optPBE-vdW predicts that PbCd3Se3Te (Pmm2) has a mean atomic volume of 34.3 Å³/atom.
DFT-r2SCAN predicts that SnMg2SiN4 (I-42m, tetragonal) (at 300 K) has a phonon frequency below which 50% of the heat is carried for a grain size of 100 nm of 139 cm-1 and a phonon frequency below which 90% of the heat is carried for a grain size of 100 nm of 340 cm-1.
DFT-r2SCAN predicts that V6MnFe (P4/mmm) has a mean atoms-in-molecules (AIM) charge on V of 0.37 e, a mean atoms-in-molecules (AIM) charge on Mn of -1.00 e and a mean atoms-in-molecules (AIM) charge on Fe of -1.23 e.
PBE0 predicts that Ga2O3 (Pbcn) has a calculated direct band gap of 5.143 eV. In the lab, Ga2O3 (β, C2/m) shows a smallest direct gap of 4.9 eV (ARPES).
r²SCAN+rVV10 gives Ce2UP3 (P-3m1) an absolute local spin moment on Ce including SOC of 0.81 Bohr magnetons, an absolute local spin moment on U including SOC of 2.03 Bohr magnetons and a total spin moment (SOC included) of 0.63 μB per formula unit.
DFT-r2SCAN predicts that AlTb3 (R-3m, rhombohedral) has a ρ of 7.77 g/cm3 and a total density of states (TDOS) at EF of 0.89 per eV per atom.
DFT-r2SCAN predicts that Pd9TaMg2 (P4/mmm, tetragonal) has a shear modulus of elasticity of 61.9 GPa, an elastic modulus (E) of 165 GPa, a Poisson's ratio ν of 0.33, a ρ of 10.8 g/cm3, a B of 160 GPa and a universal anisotropy factor AU of 1.2.
r²SCAN+SOC predicts that electron transport in claudetite (arsenious oxide) (P21/c, monoclinic) has a Seebeck coefficient S at T = 900 K and doping concentration 1e+18 cm⁻³ of -707 μV K⁻¹, a Seebeck coefficient S at T = 900 K and doping concentration 1e+19 cm⁻³ of -509 μV K⁻¹, a Seebeck coefficient S at T = 900 K and doping concentration 1e+20 cm⁻³ of -314 μV K⁻¹ and a Seebeck coefficient S at T = 900 K and doping concentration 1e+21 cm⁻³ of -140 μV K⁻¹.
DFT-r2SCAN gives TlSe-type In0.5Ga0.5Se (I4/mcm, tetragonal) a mean atomic volume of 26.1 Å³/atom.
optB88-vdW predicts that RuAsP (Pmn21, orthorhombic) has a conduction-band effective mass of 0.73 mₑ.
DFT-r2SCAN gives PtPdCa2Ge4 (Amm2, orthorhombic) (remark: metallic, and in good metals electrons carry most of the heat) a K/μ of 2.42, a longitudinal sound velocity of 3.89 km s⁻¹, a transverse wave speed cT of 2.01 km s⁻¹, a mean sound velocity vm of 2.25 km s⁻¹, a Debye temperature θD of 249 K and a κ_min of 0.61 W/m·K.
DFT-r2SCAN gives Ag2Ca (Imma, orthorhombic) a pressure derivative of the highest mode frequency of 6.9 cm-1/GPa, a Grüneisen parameter of the highest-frequency mode of 1.97, a minimum Grüneisen coefficient of vibrational modes with wavenumbers of at least 50 cm-1 of 0.1 and a K0 of 54 GPa.
r²SCAN with HSE06 band edges gives Yb incorporated on the Ag sublattice in AlZn2AgS4 (I-42m, tetragonal) (in the growth that favours it most) a defect formation energy ΔHD,q (q = +2, EF = EV) of -0.90 eV, a defect formation energy ΔHD,q (q = +1, EF = EV) of -0.24 eV, a defect formation energy ΔHD,q (q = 0, EF = EV) of 2.80 eV and a defect formation energy ΔHD,q (q = -1, EF = EV) of 6.17 eV.
WC gives Cd4Mo (Im-3m, cubic) a magnetic moment of 0.42 μB per atom.
WC gives Al2ZnTa (I-4m2, tetragonal) an isotropic aggregate VP of 5.669 km s⁻¹, a polycrystalline transverse sound velocity of 3.365 km s⁻¹ and a Debye temperature from elastic constants of 446.3 K.
r²SCAN+rVV10 gives an excess electron self-trapped as a small polaron in ordered CdSe0.75S0.25 (Pmn21, orthorhombic) (remark: no self-trapped carrier was found) a self-trapping energy of 0.00 eV.
r²SCAN+rVV10 with HSE06 band edges gives AgTcO4(001) (I41/a)/4H SiC(11-20) a band offset VBM(film) − VBM(substrate) of -1.55 eV and a band offset CBM(film) − CBM(substrate) of -2.17 eV.
DFT-PBEsol gives GaAgZr (P-62m, hexagonal) (remark: without LO-TO splitting) a highest Γ-point phonon frequency of 209 cm-1.
DFT-r2SCAN predicts that Y3SiN (Cmcm) (+0.5% biaxial strain in the (001) plane) has a near-Fermi-level density of states (DOS, window half-width ≈ 0.2 eV) of 0.812 states/eV per atom, an E(ε) − E(0) of 0.538 meV per atom and a mean in-plane stress (negative in compression) of 0.833 GPa.
PBEsol with the coupling to phonons predicts that GaZnBa3 (Cmcm, orthorhombic) has a Sommerfeld coefficient of 9.83 mJ/(mol K²).
DFT-r2SCAN predicts that WRh6Sn (P4/mmm) has an imaginary part of the interband dielectric function at 0.5 eV of 51, an imaginary part of the interband dielectric function at 0.75 eV of 37, an imaginary part of the interband dielectric function at 1 eV of 51, an imaginary part of the interband dielectric function at 1.25 eV of 58, an imaginary part of the interband dielectric function at 1.5 eV of 54 and an imaginary part of the interband dielectric function at 2 eV of 43.
r²SCAN+D3(BJ) predicts that PtVS3Se (P3m1, trigonal) has a near-Fermi-level density of states (DOS, window half-width ≈ 0.2 eV) of 0.277 states/eV per atom, a degree of spin polarisation around EF of 79.66 %, a Voigt–Reuss–Hill shear modulus of 17.99 GPa, a Young's modulus (Voigt–Reuss–Hill average) of 47.25 GPa, an elastic stiffness constant C11 of 114.2 GPa and an elastic stiffness constant C12 of 76.29 GPa.
GW (G₀W₀@r²SCAN) gives GaNbO4 (gallium orthoniobate) (I-4, tetragonal) a calculated bandgap energy of 7.68 eV.
DFT-r2SCAN gives the 119Sn Mössbauer spectrum of Sr5In2Sn (I4/mcm) a Sn isomer shift relative to CaSnO3 or SnO2 of 1.91 mm/s, a ΔEQ(Sn) of 0.05 mm/s, a principal EFG component Vzz at the Sn site of -0.63 ×10²¹ V/m² and a quadrupole asymmetry parameter for tin of 0.00.
DFT-r2SCAN predicts that AlIrMnNb (F-43m, cubic) has a shear modulus of elasticity of 129 GPa, an elastic modulus (E) of 329 GPa, a Poisson's ratio ν of 0.27, a ρ of 10.8 g/cm3, a B of 242 GPa and a universal anisotropy factor AU of 0.01.
DFT-r2SCAN predicts that SnInAu (Pnma, orthorhombic) has a spectral width of the hyperbolic regime of 0.00 eV and a mean imaginary part of the interband dielectric function from 800 to 2500 nm of 44.
DFT-r2SCAN gives PtMg4 (Pbam, orthorhombic) a N(EF) with SOC of 0.38 per eV per atom and an E_coh with spin-orbit coupling of 2.79 eV/atom.
r²SCAN with HSE06 band edges predicts that the Al2O3–Mg3Al interface (remark: a learned potential made the glass; doubtful) has a hole Schottky barrier of 5.014 eV.
DFT-HSE06 predicts that Ni2IrO5 (P-1) has a maximum local moment m_max of 1.63 Bohr magnetons and a μ_0M_s of 0.14 T.
DFT-r2SCAN predicts that NiTaP8 (P-31c, trigonal) has an optical absorption per unit volume of a small spherical particle in water between 400 and 700 nm of 13 μm²/μm³ and an optical absorption per unit volume of a small spherical particle in water between 700 and 1350 nm of 4.8 μm²/μm³.
DFT-r2SCAN gives MnCr5Si2 (P-4m2, tetragonal) a μ_0M_s of 0.074 T and a spin polarization at EF of 8 %.
r²SCAN+rVV10 shifted to the HSE06 gap predicts that CdZnSe2 (P3m1) has a long-wavelength refractive index of 2.47, an ε∞ of 6.12, an index of refraction at 589 nm of 2.72, a long-wavelength birefringence of 0.045, a birefringence at 589 nm of 0.158 and a direct absorption edge (α = 1 μm⁻¹) of 1.82 eV.